Simulation summary

DyTi2Ir2 (I4/mmm, no. 139) by r2SCAN -> unit cell volume 191.0 Å³, number of formula units Z 2
double perovskite LiLa2ReO6 by PBE -> unit cell volume (Z = 2) 256.0 Å³
Sr2CaAg6 (P6/mmm, no. 191) by PET-OMAD-S (machine-learned potential) -> volume of the unit cell 220.7 Å³, number of formula units Z 1, volume per atom 24.52 Å³
RuCuAl (P-3m1, no. 164) by SevenNet-0 (machine-learned potential) -> cell volume (Z = 2) 78.32 Å³
Ni2AuZn (Cmmm, no. 65) by vdW-DF3-opt2 -> unit cell volume (8 atoms) 103.7 Å³
IrRh (Pmmn, no. 59) by r2SCAN+rVV10 -> unit cell volume 55.29 Å³, number of formula units Z 2
La2P3N7 (C2/c) by r2SCAN -> unit-cell volume (Z = 4) 595.2 Å³, volume per atom 12.40 Å³
V2MoRh (P4/mmm, no. 123) by HSE06 -> unit cell volume (Z = 1) 54.70 Å³
SiC (Cm) by Tersoff (force field) -> unit cell volume (Z = 10) 213.7 Å³
alpha-BaHf(PO4)2 by r2SCAN+rVV10 -> conventional cell volume 349.7 Å³, number of formula units Z 2
Y3AlN4 (R-3m, no. 166) by PBEsol -> volume of the unit cell (hexagonal axes, 24 atoms) 307.5 Å³, volume per atom 12.81 Å³
Zr3N4 (R-3m) by r2SCAN+rVV10 -> unit-cell volume (hexagonal axes, Z = 3) 257.0 Å³
BiAsSeTe2 (R3m) by PBE+D3(BJ) -> volume of the conventional unit cell (hexagonal axes, 15 atoms) 423.4 Å³, volume per atom 28.23 Å³
CsRb2Br3F6 (C2/m, no. 12) by r2SCANh -> volume of the unit cell (24 atoms) 676.4 Å³
BiRhF6 (R-3) by r2SCAN -> unit-cell volume (hexagonal axes) 353.5 Å³, number of formula units Z 3, volume per atom 14.73 Å³
Cs2LiInCl6 (Fm-3m) by r2SCAN -> volume of the unit cell (Z = 4) 1101 Å³